r2SCAN+rVV10 run on trigonal LiBaYBr6 [P-31c] finished: nearest-neighbour bond length d(Li–Br) = 2.74 Å, nearest-neighbour bond length d(Y–Br) = 2.79 Å, nearest-neighbour bond length d(Ba–Br) = 3.21 Å
r2SCAN+rVV10 run on InGaBi2 [C2/m] finished: nearest-neighbour bond length d(In–Ga) = 2.80 Å, nearest-neighbour bond length d(Ga–Bi) = 2.85 Å
r²SCAN run on monoclinic K3CrPu2S6 [C2/m] finished: nearest-neighbour bond length d(Cr–S) = 2.53 Å, nearest-neighbour bond length d(Pu–S) = 2.79 Å, nearest-neighbour bond length d(K–S) = 3.13 Å
r2SCAN+rVV10 run on RbTb2Ag3Te5 [Cmcm] finished: nearest-neighbour bond length d(Ag–Te) = 2.76 Å, nearest-neighbour bond length d(Tb–Te) = 3.07 Å, nearest-neighbour bond length d(Rb–Te) = 3.66 Å
r2SCAN+U run on rhombohedral KBe2CrF8 [R-3] finished: nearest-neighbour bond length d(Be–F) = 1.48 Å, nearest-neighbour bond length d(Cr–F) = 1.91 Å, nearest-neighbour bond length d(K–F) = 2.82 Å
r²SCAN run on trigonal ZrNb3Zn8 [P3m1] finished: shortest Zn–Zn bond length = 2.45 Å, nearest-neighbour bond length d(Nb–Zn) = 2.90 Å, shortest Nb–Nb bond length = 2.92 Å, nearest-neighbour bond length d(Zr–Zn) = 2.96 Å
r²SCAN run on hexagonal ScPd3 [P63/mmc] finished: shortest Pd–Pd bond length = 2.79 Å, nearest-neighbour bond length d(Sc–Pd) = 2.80 Å
r²SCAN run on V5Ru2Ir [I4/mmm] finished: nearest-neighbour bond length d(V–Ir) = 2.59 Å, nearest-neighbour bond length d(V–Ru) = 2.59 Å, shortest V–V bond length = 2.59 Å